Computed values

Task: estimate the r²SCAN result for Ag2CdGeTe4 (Fmm2).
Answer: conventional cell volume 1026 Å³ and number of atoms in the cell 32

Task: estimate the r²SCAN+rVV10 result for MnPdNi2 (P4/mmm).
Answer: conventional cell volume (4 atoms) 49.31 Å³

Q: What does PET-OMat-S (machine-learned potential) give for Sb (Im-3m)?
A: The conventional cell volume (2 atoms) is 54.54 Å³ and the volume per atom is 27.27 Å³.

Q: What does r²SCAN+U give for CeGeO4 (I41/a)?
A: The conventional cell volume is 289.4 Å³, the number of atoms in the cell is 24 and the volume per atom is 12.06 Å³.

Task: estimate the MACE-MPA-0 (machine-learned potential) result for HfNb2VC4 (R3m).
Answer: conventional cell volume (hexagonal axes) 265.9 Å³ and number of atoms in the cell 24

Q: What does r²SCAN give for Fe3Co (P4/mmm)?
A: The conventional cell volume is 46.00 Å³ and the number of atoms in the cell is 4.

Task: estimate the r²SCAN result for YZrAu4 (P4/mmm).
Answer: conventional cell volume 118.3 Å³ and number of formula units Z 1

Q: What does HSE give for SrBe2F6 (I4/mcm)?
A: The conventional cell volume is 447.5 Å³ and the number of atoms in the cell is 36.

Task: estimate the r²SCAN result for BaUO4 (Pbcm).
Answer: conventional cell volume (Z = 4) 389.5 Å³ and volume per atom 16.23 Å³

Q: What does SevenNet-l3i5+D3(BJ) (machine-learned potential) give for MgCdZn4O6 (Cm)?
A: The conventional cell volume is 306.7 Å³ and the number of formula units Z is 2.

Q: What does rev-vdW-DF2 give for LuScCl4Br2 (C2)?
A: The conventional cell volume (Z = 2) is 455.6 Å³ and the volume per atom is 28.48 Å³.

Q: What does r²SCAN+rVV10 give for Sn5Se4S (R3m)?
A: The conventional cell volume (hexagonal axes) is 802.2 Å³ and the number of atoms in the cell is 30.